Calculated properties

| Compound | Symmetry | System | Functional | Remark | Result |
|---|---|---|---|---|---|
| Bi2TeO6 | Aea2 | -0.75% biaxial strain in the (001) plane | SevenNet-l3i5 (machine-learned potential) | - | average volume per atom 14 Å³/atom |
| CaTi$_3$O(PO$_4$)$_3$ | P2$_1$/m | - | r2SCAN+U | - | electric field gradient V$_{zz}$ at Ca -1.77 ×10²¹ V/m²; η$_Q$(Ca) 0.81; magnitude of C$_Q$(Ca) 1.75 MHz; highest zero-field quadrupole resonance frequency of the Ca nuclei 0.348 MHz |
| SrCuIn | C2/m | - | r²SCAN | - | unscreened free-electron (Drude) plasma energy 3.79 eV; smallest eigenvalue of the unscreened plasma frequency tensor 2.75 eV; lowest plasmon energy 10.61 eV; plasmonic quality factor −ε$_1$/ε$_2$ at 633 nm 0.52; solar absorptance α$_s$ (opaque) 37 %; light transmittance τ$_v$ of a 10 nm layer 35 % |
| Cu$_5$Sn$_2$S$_7$ | Cc | - | r²SCAN | - | maximum ρλ over the transport axes 54.4 ×10⁻¹⁶ Ω m² |
| Y$_3$BiO$_6$ | Cmc2$_1$ | - | r²SCAN | - | mean atoms-in-molecules (AIM) charge on Y 2.23 e; mean atoms-in-molecules (AIM) charge on Bi 1.77 e; mean atoms-in-molecules (AIM) charge on O -1.41 e |
| alpha-Bi$_2$Ti$_4$O$_{11}$ | - | holes | r2SCAN + SOC | - | peak relaxation-time-normalized power factor at 300 K 9.1 ×10¹⁰ W/(m K² s); peak relaxation-time-normalized power factor at 600 K 15 ×10¹⁰ W/(m K² s); peak relaxation-time-normalized power factor at 900 K 21 ×10¹⁰ W/(m K² s) |
| Au$_2$GeSe$_3$ | Cc | - | WC | - | calculated energy band gap 0.7 eV |
| InGaP$_2$S$_8$ | P222 | - | r2SCAN+rVV10 and r2SCAN | - | conduction-band Fröhlich electron–phonon coupling constant 2.73; α$_h$ 1.77; h⁺ polaron binding energy 61 meV; hole polaron effective mass 2.0 m_e; mean polar LO phonon energy 34 meV |
| CuAuF$_4$ | P$\bar{1}$ | - | r²SCAN | - | average volume per atom 14 Å³/atom |
| DyMoO$_4$Cl | C2/m | Mn incorporated on the Mo sublattice, in the growth that favours it most | r2SCAN with HSE06 band edges | further charges may be stable | defect formation energy at mid-gap 2.85 eV |
| Cs2PdAs | Cmcm | - | HSE | - | magnitude of the largest Pd magnetic moment within atomic spheres 0.19 μB; magnitude of the largest As magnetic moment within atomic spheres 0.14 μB |
| TlCd(NO2)3 | R3 | interstitial H | r2SCAN with HSE06 band edges | - | E$_{ZPL}$ (hole capture, initial charge 0) 1.96 eV; Franck–Condon shift for hole capture at charge 0 1.37 eV; average vibrational quantum for hole capture by a center of charge 0 89 meV; classical activation energy for non-radiative capture of a hole by the defect with charge 0 0.06 eV |
| La$_6$Zn$_2$In | Immm | - | r²SCAN | - | free-carrier plasma frequency 1.81 eV; v$_F$,rms 1.90 ×10⁵ m/s; bulk resistivity × electron mean free path 30.7 ×10⁻¹⁶ Ω m²; plasma frequency along the direction where it is lowest 1.67 eV; Drude plasma energy (maximum over directions) 1.95 eV; best-axis ρλ 26.6 ×10⁻¹⁶ Ω m² |
| BaSrTa$_2$O$_7$ | Immm | electrons | r2SCAN + SOC | - | S at carrier concentration 1e+18 cm⁻³ and T = 300 K -484 μV/K; S at carrier concentration 1e+19 cm⁻³ and T = 300 K -286 μV/K; S at carrier concentration 1e+20 cm⁻³ and T = 300 K -107 μV/K; S at carrier concentration 1e+21 cm⁻³ and T = 300 K -21 μV/K |
| Ta$_{11}$Ru$_6$Hg$_2$ | P4/nmm | (001) face | GGA-PBEsol | - | surface energy σ 0.4 J/m^2 |
| BaMgAu | P$\bar{6}$2m | - | SevenNet-0 (machine-learned potential) | doubtful: it relaxed to a cell whose proportions differ from the given one's by over 8% | formation energy from the elements -0.5 eV per atom |
| KLiWO$_4$ | I$\bar{4}$ | - | WC | - | formation energy from the elements -2.3 eV per atom |
| YPt$_3$Ga$_2$ | P6/mmm | - | r²SCAN | - | average volume per atom 18 Å³/atom |
| Ta$_2$Mo$_5$ | R$\bar{3}$m | (10$\bar{1}$1) face, 11.4 Å film | GGA-PBEsol | - | surface energy σ 3.5 J/m^2 |
| Ba$_2$Zn$_2$As$_2$O | C2/m | at 300 K | r²SCAN | - | wavenumber below which vibrational modes carry 50% of the heat current 46 1/cm; wavenumber below which vibrational modes carry 90% of the heat current 104 1/cm |
| CsF$_2$ | I4/mmm | - | r2SCAN shifted to the HSE06 gap | - | ordinary-ray index of refraction at a wavelength of 589 nm 1.43; refractive index n$_c$ at 589 nm 1.84 |
| Sr$_2$AuZn$_2$ | Amm2 | - | r²SCAN | - | reflectance (λ = 450 nm) 47 %; reflectance (λ = 550 nm) 54 %; reflectance (λ = 633 nm) 60 %; reflectance (λ = 650 nm) 61 % |
| NaBaCrCl$_6$ | P312 | - | HSE | - | calculated E$_g$ (direct) 4.21 eV |
| P$\bar{3}$m1 HfS$_2$(0001)/C2/c SrSiO$_3$(10$\bar{1}$) | - | - | r2SCAN+rVV10 | - | work of separation 0.548 J/m^2; d$_{min}$ (film–substrate) 2.08 Å; interface dipole Δ 1.26 eV |
| LaZn6Ga2 | P4/mmm | - | r²SCAN | - | N(E$_F$) 0.24 per eV per atom |
| BaNi$_2$P$_2$ | I4/mmm | - | r²SCAN | - | mean atoms-in-molecules (AIM) charge on Ba 1.31 e; mean atoms-in-molecules (AIM) charge on Ni 0.12 e; mean atoms-in-molecules (AIM) charge on P -0.78 e |
| CsK2LaCl6 | R3 | - | r2SCAN+rVV10 | - | mean atoms-in-molecules (AIM) charge on Cs 0.88 e; mean atoms-in-molecules (AIM) charge on K 0.86 e; mean atoms-in-molecules (AIM) charge on La 2.12 e; mean atoms-in-molecules (AIM) charge on Cl -0.79 e |
| Ta4RhSi | P4/mcc | - | r²SCAN | - | N(E$_F$) 1.01 per eV per atom |
| Sr$_2$AuZn$_4$Ge$_3$ | P$\bar{4}$m2 | - | r²SCAN | - | imaginary part of the interband dielectric function at 3 eV 17; imaginary part of the interband dielectric function at 5 eV 6.5 |
| Pm$\bar{3}$m FeCo(110)/Fm$\bar{3}$m Ni(110) | - | - | r2SCAN+rVV10 | - | work of separation 4.35 J/m^2; d$_{min}$ (film–substrate) 2.27 Å; contact potential 0.70 eV |
| Ge5AsTe4 | I4/mmm | - | r2SCAN+rVV10 | - | ω$_p$,a 5.58 eV; Drude plasma frequency for E ∥ b 5.58 eV; ω$_p$ (E ∥ c) 2.26 eV; ħω_p (largest principal component) 5.58 eV |
| C$_{26}$H$_{22}$N$_4$O$_2$ | P$\bar{1}$ | - | r2SCAN+rVV10 shifted to the HSE06 gap | - | long-wavelength index of refraction 1.83; clamped-ion dielectric permittivity ε(∞) 3.35; index of refraction at 589 nm 1.89; birefringence Δn at long wavelengths 0.406; 589 nm birefringence 0.461; Abbe number V$_d$ 15 |